First-principles data

compound & theory & remark & result \\
\hline
MgSiAs2(110)/ZnSnP2(110) heterojunction & r2SCAN+rVV10 & this method missed its lab check & valence-band offset (MgSiAs2 minus ZnSnP2) -0.30 eV; conduction-band offset (MgSiAs2 minus ZnSnP2) -0.14 eV \\
Ag2SO4(111)/MgO(100) heterojunction & r2SCAN+rVV10 with HSE06 band edges & - & valence-band offset (Ag2SO4 minus MgO) -0.08 eV; conduction-band offset (Ag2SO4 minus MgO) -3.61 eV \\
P3121 Te(10-10) on Pnma Sn2S3(001) & r2SCAN+rVV10 with HSE06 band edges & - & valence-band offset (Te minus Sn2S3) 0.87 eV; conduction-band offset (Te minus Sn2S3) 0.06 eV \\
Cmc21 Ge2ON2(100) on I-42d SiO2(101) & r2SCAN+rVV10 with HSE06 band edges & - & valence-band offset (Ge2ON2 minus SiO2) 1.17 eV; conduction-band offset (Ge2ON2 minus SiO2) -2.20 eV \\
BaO(100)/CaHBr(001) heterojunction, coincidence cell 2 & r2SCAN+rVV10 with HSE06 band edges & - & valence-band offset (BaO minus CaHBr) 3.49 eV; conduction-band offset (BaO minus CaHBr) 1.57 eV \\
InGaP2(100) [zincblende (110)]/Ba2In2O5(100) heterojunction & r2SCAN+rVV10 with HSE06 band edges & - & valence-band offset (InGaP2 minus Ba2In2O5) 1.18 eV; conduction-band offset (InGaP2 minus Ba2In2O5) 0.78 eV \\
LaOS(110)/Ge4As2Te7(0001) heterojunction & r2SCAN+rVV10 with HSE06 band edges & - & valence-band offset (LaOS minus Ge4As2Te7) 0.0310 eV; conduction-band offset (LaOS minus Ge4As2Te7) 2.38 eV \\
Zn2V2O7(110)/WS2(0001) heterojunction & r2SCAN+rVV10 with HSE06 band edges & - & valence-band offset (Zn2V2O7 minus WS2) -2.72 eV; conduction-band offset (Zn2V2O7 minus WS2) -0.77 eV \\
Ge(100)/MgS(100) heterojunction & r2SCAN+rVV10 with HSE06 band edges & - & valence-band offset (Ge minus MgS) 2.67 eV; conduction-band offset (Ge minus MgS) -0.493 eV \\
orthorhombic BiVO4(001)/PtS(110) heterojunction & r2SCAN+rVV10 with HSE06 band edges & - & valence-band offset (BiVO4 minus PtS) -1.94 eV \\
NaBiO3(0001)/WSe2(0001) heterojunction & r2SCAN+rVV10 with HSE06 band edges & - & valence-band offset (NaBiO3 minus WSe2) -2.44 eV; conduction-band offset (NaBiO3 minus WSe2) -1.22 eV \\
CdCl2(0001)/GeSe(100) heterojunction & r2SCAN+rVV10 with HSE06 band edges & - & valence-band offset (CdCl2 minus GeSe) -3.89 eV; conduction-band offset (CdCl2 minus GeSe) -0.36 eV \\